{"compound": "monoclinic Sc2SnS4", "space_group": "C2/m", "method": "r²SCAN", "average bond length from S to its 4 closest atoms [Å]": 2.673}